First-principles data

At the r2SCAN level, V₁₀Si₆B [P3̄1m] (remark: metallic, and in good metals electrons carry most of the heat) shows a Pugh's ratio B/G of 1.45, a longitudinal elastic wave velocity (vl) of 8.68 km/s, a transverse acoustic velocity of 5.20 km/s, an average sound velocity of 5.75 km/s, a Debye temperature θD of 740 K and a lower limit of lattice thermal conductivity of 2.0 W/m-K.
At the r2SCAN+rVV10 with HSE06 band edges level, a vacant indium site (Va_In) in wurtzite InSb (Δμ at the growth limit of lowest defect ΔHf) (remark: further charges may be stable) shows an E_form (EF at midgap) of 2.27 eV.